First-principles data

Task: estimate the DFT (PBEsol) result for wurtzite ZnSe (space group P63mc).
Answer: unit cell volume 89.85 Å³ and number of formula units Z 2

Task: estimate the PET-OMAD-S (machine-learned potential) result for Ta2Mo (space group Fmmm).
Answer: unit cell volume 201.6 Å³ and number of formula units Z 4

Task: estimate the r2SCAN meta-GGA result for nordenskiöldine (CaSn(BO3)2).
Answer: unit cell volume (hexagonal axes) 330.6 Å³ and number of formula units Z 3

Task: estimate the r2SCAN meta-GGA result for CaLaCo2Al4 (space group P2_1/m).
Answer: unit cell volume 301.0 Å³ and number of formula units Z 2

Q: What does AM05 give for AuCu5Sn6 (space group P-3m1)?
A: The unit cell volume (12 atoms) is 227.2 Å³.

Task: estimate the DFT (PBEsol) result for TaGe (space group P6_3/mmc).
Answer: unit cell volume (4 atoms) 85.80 Å³

Q: What does r2SCAN meta-GGA give for Zr5TiGa2C2 (space group Amm2)?
A: The unit cell volume is 345.0 Å³ and the number of formula units Z is 2.

Q: What does r2SCAN+U give for NiUO4 (space group I-4m2)?
A: The unit cell volume (Z = 2) is 166.7 Å³.

Q: What does MS0 give for TiIr2Sn (space group I4/mmm)?
A: The unit cell volume (8 atoms) is 123.4 Å³.

Q: What does MACE-MPA-0 (machine-learned potential) give for Cs2CdS2 (space group Ibam)?
A: The unit cell volume is 721.6 Å³ and the number of formula units Z is 4.

Q: What does r2SCAN+rVV10 give for CsAgTe (space group I4/mmm)?
A: The unit cell volume (Z = 8) is 1180 Å³.

Task: estimate the r2SCAN+rVV10 result for Bi3PtO7 (space group C222_1).
Answer: unit cell volume (Z = 4) 615.6 Å³